Computed values

According to DFT (r2SCAN), a (10-10)-oriented surface of hexagonal InAuYb (P-62m, no. 189) (In-terminated, with Au beneath) has an electron work function of 4.11 eV.
According to DFT (r2SCAN), a (10-2)-oriented surface of monoclinic Ni5Si4 (P2_1/m, no. 11) (no spin) has an electron work function of 4.67 eV.
According to r2SCAN+rVV10, a (011)-oriented surface of orthorhombic Ga2PtNa (Pnma, no. 62) has an electron work function of 3.12 eV.
At the DFT (r2SCAN) level, a (10-12)-oriented surface of hexagonal PbHgSr (P6_3mc, no. 186) (terminated by half a layer of Hg, with Pb beneath) shows an electron work function of 3.63 eV.
At the DFT (r2SCAN) level, a (103)-oriented surface of tetragonal Fe2BaGe2 (I4/mmm, no. 139) shows an electron work function of 3.51 eV.
According to DFT (r2SCAN), the (111) surface of CsNa2Si17 (Fd-3m) (ending in Na over CsSi6) has an electron work function of 3.43 eV.
According to DFT (r2SCAN), a (102)-oriented surface of tetragonal Rh2TaCa (P4/mmm, no. 123) (Rh-terminated, with CaTa beneath) has an electron work function of 3.90 eV.
According to DFT (PBEsol), a (11-22)-oriented surface of hexagonal Sn3NiHf5 (P6_3/mcm, no. 193) (no spin) has an electron work function of 4.01 eV.
According to r2SCAN+rVV10, the (212) surface of Nb2C (Pnma) has an electron work function of 3.75 eV.
At the DFT (r2SCAN) level, the (010) surface of Tm2Mo3Si4 (P21/c) (ending in TmMo over Si) shows an electron work function of 3.42 eV.
According to DFT (LDA), a (110)-oriented surface of tetragonal In5TiSc4 (P4/mmm, no. 123) (4.4 Å film) has an electron work function of 3.49 eV.
At the DFT (r2SCAN) level, a (110)-oriented surface of tetragonal Al8Fe4Gd (I4/mmm, no. 139) (terminated by 2 Al, with 2 Al and 2 Fe beneath) shows an electron work function of 4.05 eV.
At the DFT (r2SCAN) level, a (110)-oriented surface of monoclinic IrPtSr2O6 (C2/m, no. 12) (O-terminated, with Sr beneath) shows an electron work function of 4.32 eV.
At the DFT (r2SCAN) level, a (100)-oriented surface of tetragonal RuNb2B2 (P4/mnc, no. 128) (terminated by half a layer of Ru, with 2 B beneath) shows an electron work function of 4.08 eV.
At the DFT (r2SCAN) level, a (101)-oriented surface of orthorhombic Rh6CrMg5 (Immm, no. 71) (terminated by 2 Rh, with 2 Mg, 2 Rh and MgCr beneath) shows an electron work function of 4.17 eV.
At the DFT (r2SCAN) level, a Si substitutional on P in a sheet of GeP (1 in 24) (remark: doubtful: a missing or small moment may come from starting with too little spin, or none) shows an electron work function of 5.52 eV.
At the r2SCAN+rVV10 level, the (001) surface of BaPd2Bi2 (P21/m) (ending in Pd over 2 Bi) shows an electron work function of 4.48 eV.
At the DFT (r2SCAN) level, a (201)-oriented surface of orthorhombic Ni3Fe5 (Cmmm, no. 65) shows an electron work function of 4.42 eV.
According to DFT (r2SCAN), the (110) surface of Heusler Ru2MnSi (Fm-3m) (ending in Ru2MnSi over Ru2MnSi) has an electron work function of 4.65 eV.
At the vdW-DF2 level, a (001)-oriented surface of orthorhombic Ga2NiSc (Cmcm, no. 63) (12.8 Å film) shows an electron work function of 4.29 eV.
According to DFT (r2SCAN), a (001)-oriented surface of tetragonal RhNb (P4/mmm, no. 123) (terminated by half a layer of Rh, with Nb beneath) has an electron work function of 4.26 eV.
At the DFT (r2SCAN) level, the (111) surface of half-Heusler YPdSb (F-43m) (ending in Y over Pd) shows an electron work function of 3.17 eV.
At the DFT (r2SCAN) level, a (101)-oriented surface of tetragonal Fe2ErSi2 (I4/mmm, no. 139) (terminated by half a layer of Er, with Fe beneath) shows an electron work function of 3.36 eV.
At the DFT (r2SCAN) level, a (130)-oriented surface of orthorhombic Mo4CH2 (Pbam, no. 55) shows an electron work function of 4.09 eV.